Calculated properties

At the r2SCAN level, the (10-11) surface of TaWIr6 in P-6m2 (ending in 2 Ir over TaIr) shows an electron work function of 4.77 eV.
At the r2SCAN level, Ta3Mo2Pd in No. 123 shows a mean atomic volume of 16.7 A^3/atom.
At the HSE06+SOC level, half-Heusler ScAuSn in F-43m shows an intrinsic carrier concentration ni at T = 300 K of 1.1e+18 cm⁻³, an intrinsic carrier concentration ni at T = 600 K of 1.5e+19 cm⁻³ and an intrinsic carrier concentration ni at T = 900 K of 4.6e+19 cm⁻³.
At the HSE06+D3 level, zincblende beryllium sulfide shows a calculated Eg (direct) of 6.85 eV.
At the r²SCAN+DMFT at 600 K with a fixed double counting, paramagnetic level, Co7Ni in No. 225 shows an energy gap from paramagnetic DMFT of 0.0 eV, a largest single-axis instantaneous local moment from dynamical mean-field theory of 1.56 μ_B and a largest long-time local moment (z component, paramagnetic DMFT) of 0.61 μ_B.
According to r²SCAN+rVV10, RaAtBr in No. 62 has an unsigned quadrupole coupling constant (QCC) of Br of 21.2 MHz and a highest-frequency Br NQR line of 10.6 MHz.
According to MACE-MPA-0 (machine-learned potential), NpH3 (neptunium trihydride) in No. 164 (remark: doubtful) has a G_VRH of 48.46 GPa, a VRH Young's modulus of 119.9 GPa, a Poisson's ratio (Voigt–Reuss–Hill average) of 0.238, a longitudinal wave speed cL in a polycrystal of 3.739 km s⁻¹, a S-wave velocity of the polycrystalline material of 2.193 km s⁻¹ and a θD^el of 337.2 K.
At the r2SCAN level, GdPaMn4Si4 in No. 123 shows a real relative permittivity (n² − k²) at 633 nm of 6.8 and an imaginary part of the dielectric function at 633 nm of 18.
At the r2SCAN level, La2NiAl10 in No. 139 shows an occupation n_5d per La atom of 2.3, a band center ε_5d − EF of occupied La states of -2.70 eV, an occupation n_4f per La atom of 0.2, a band center ε_4f − EF of occupied La states of -1.50 eV, an occupation n_3d per Ni atom of 8.9 and a band center ε_3d − EF of occupied Ni states of -2.58 eV.
At the r²SCAN+rVV10 level, SrAg5(0001) on a ZrIr3(111) substrate shows a work per unit area to separate the interface into two free surfaces of 2.90 J/m^2, a shortest nearest-neighbor distance across the interface of 2.80 Å and a contact potential of -1.02 eV.
At the r2SCAN level, Sr3In4Al2 in No. 8 shows a worst-axis resistivity scaling figure of merit ρ0 × λ of 65.0 ×10⁻¹⁶ Ω m².
According to r2SCAN, Sc3Rh2Ge3 in Cmcm has a nearest-neighbour Rh–Ge distance of 2.42 Å and a nearest-neighbour Sc–Ge distance of 2.78 Å.
At the r2SCAN level, KLuRuH6 in No. 216 shows an electron effective mass m* of 0.71 m_0.
At the r²SCAN+rVV10 level, Ba2MnZrSe5 in No. 36 shows a vib. free energy (50 K) of 22 meV/atom, a vib. free energy (100 K) of 16 meV/atom, a vib. free energy (200 K) of -9 meV/atom, a vib. free energy (298 K) of -46 meV/atom, a vib. free energy (600 K) of -203 meV/atom and a vib. free energy (1000 K) of -471 meV/atom.
According to r2SCAN, Mo2Ni3P in No. 194 has a bulk modulus K of 272 GPa.
At the LDA level, PtSi2 in Pnnm shows an electronic DOS in a window of about ±0.2 eV centered on the Fermi energy of 0.328 states/eV per atom.